Simulation summary

HSE06 run on Cs2ThF6 (space group Immm) finished: calculated least direct gap = 8.69 eV, calculated band gap with spin-orbit coupling = 8.34 eV, calculated least direct gap with spin-orbit coupling = 8.54 eV
r2SCAN+U run on monoclinic Dy1 Mo1 O6 Sr2 (space group P2_1/c) finished: formation energy = -3.09 eV/atom
r2SCAN run on CaLaPt (space group P4/mmm) finished: nearest neighbours (Ca–Pt) = 2.92 Å, nearest neighbours (La–Pt) = 2.92 Å
r2SCAN+rVV10 shifted to the HSE06 gap run on trigonal Br2 C1 Er1 Y1 (space group P3m1) (remark: 4f levels left out) finished: calculated onset above band gap = 0.12 eV, onset of direct absorption at 10 per μm = 1.69 eV, direct absorption at 589 nm = 19 per μm, efficiency of an ideal solar cell 0.5 μm thick by direct absorption = 27.3 %
r2SCAN run on MnRh4Zn3 (space group Pmmm) finished: permittivity at 633 nm (ε1) = -1.6, permittivity at 633 nm (ε2) = 17
mBEEF run on orthorhombic Au1 C1 Cr1 Sc2 (space group Cmmm), spins parallel finished: magnetic moment = 0.49 μB/atom
r2SCAN run on tetragonal Ag2 Al1 Au1 (space group I4/mmm) finished: mean interband ε2 from 800 to 2500 nm = 33
HSE06 run on GaSbAs (As fraction 0.378) (space group F-43m), statistically disordered mixed crystal finished: calculated band gap = 0.83 eV
r2SCAN run on tetragonal O7 Rb2 Sr1 Ta2 (space group I4/mmm) finished: hole mass (in the ab plane) = 2.5 m_e
r2SCAN shifted to the HSE06 gap run on orthorhombic Cs1 Na1 O5 Si2 (space group Pna2_1) finished: refractive index at long wavelengths = 1.57, electronic permittivity = 2.45, refractive index at 589 nm = 1.58, birefringence at long wavelengths = 0.004, birefringence at 589 nm = 0.004, Abbe number = 68
PBEsol run on rhombohedral Ag3 As2 Rb3 (space group R-3m) finished: formation energy = -0.32 eV/atom
r2SCAN run on RbCuAl(PO4)2 (space group P21/c) finished: elastic constant (C11) = 99.5 GPa, elastic constant (C12) = 40.1 GPa, elastic constant (C13) = 32.8 GPa, elastic constant (C22) = 158 GPa, elastic constant (C23) = 51.6 GPa, elastic constant (C33) = 97.5 GPa